monoclinic Ba2SrYSe4 (space group P2/m) by r²SCAN+rVV10 => unit-cell volume (Z = 1) 245.4 Å³
tetragonal NbPd9Ga2 (space group P4/mmm) by r2SCAN => unit-cell volume 178.6 Å³, number of formula units Z 1
cubic MgZrPdHg (space group F-43m) by M06-SX => unit-cell volume 305.8 Å³, number of formula units Z 4, volume per atom 19.11 Å³
Cu3MnRh4O9 (space group P-6m2) by r²SCAN+U => unit-cell volume 195.7 Å³, number of atoms in the cell 17
orthorhombic Y5B2 (space group Cmmm) by r2SCAN => unit-cell volume 1725 Å³, number of atoms in the cell 70
AgErS2 (space group R-3m) by HSE06 => unit-cell volume (hexagonal axes) 255.9 Å³, number of atoms in the cell 12, volume per atom 21.33 Å³
monoclinic ordered Mg0.75Cd0.25O (space group C2/m) by SevenNet-0 (machine-learned potential) => unit-cell volume (16 atoms) 170.9 Å³, volume per atom 10.68 Å³
tetragonal Sr2TiIrS6 (space group I4/m) by PET-OMat-S (machine-learned potential) => unit-cell volume (20 atoms) 419.4 Å³
antiperovskite Ca3SnO (space group Pm-3m) by HSE06 => unit-cell volume (5 atoms) 112.5 Å³
BaSrPt2Ge6 (space group Amm2) by MACE-MPA-0 (machine-learned potential) => unit-cell volume 434.4 Å³, number of formula units Z 2
tetragonal Al2GaP2As (space group I4mm) by GFN1-xTB (tight binding) => unit-cell volume (Z = 2) 209.3 Å³
monoclinic SnPt2SSe5 (space group Cm) by rVV10 => unit-cell volume (18 atoms) 417.2 Å³, volume per atom 23.18 Å³
rhombohedral NaBaTiNbO6 (space group R3m) by HSE06 => unit-cell volume (hexagonal axes, 30 atoms) 378.3 Å³
orthorhombic YCo3Ag3 (space group Cmcm) by r2SCAN => unit-cell volume 2269 Å³, number of atoms in the cell 140, volume per atom 16.21 Å³
tetragonal MnSn2 (space group I4/mcm) by r²SCAN0 => unit-cell volume 267.7 Å³, number of formula units Z 4
tetragonal GeNb2SiSb2 (space group P-4m2) by r2SCAN => unit-cell volume 112.2 Å³, number of formula units Z 1
rhombohedral RbBrO3 (space group R3m) by r²SCAN+rVV10 => unit-cell volume (hexagonal axes) 258.2 Å³, number of atoms in the cell 15
triclinic CrVF8 (space group P-1) by r²SCAN+U+rVV10 => unit-cell volume 263.2 Å³, number of formula units Z 2
monoclinic TaI4Br (space group C2/m) by r²SCAN+D4 => unit-cell volume (Z = 4) 936.2 Å³
stannite Cu2HgSnS4 by r2SCAN => unit-cell volume (16 atoms) 341.2 Å³
orthorhombic Au2CuSn (space group Pmm2) by PBEsol => unit-cell volume (Z = 2) 137.7 Å³
orthorhombic LiGaSTe (space group I212121) by r2SCAN => unit-cell volume 391.9 Å³, number of atoms in the cell 16, volume per atom 24.49 Å³
ZrMnPt2 (space group Pmmm) by MS-B86bl (remark: not the ground state) => unit-cell volume (4 atoms) 62.96 Å³
hexagonal Ge2Si (space group P-62m) by PET-OMat-S (machine-learned potential) => unit-cell volume 166.0 Å³, number of formula units Z 3